Simulation summary

Calculations on Li2WF6 (P312) with RPA@r²SCAN yield a total energy with respect to the P-31m configuration with 67% unlike-atom pairs of 89.81 meV atom⁻¹.

With HSE06+D3(BJ), we obtain for the hafnium titanium telluride HfTi2Te6 (P-31m) (ordered P-31m structure with 33% unlike-atom pairs) (remark: doubtful: it includes the strain energy of another functional's geometry) a total energy with respect to the P-31m configuration with 67% unlike-atom pairs of -1.588 meV atom⁻¹.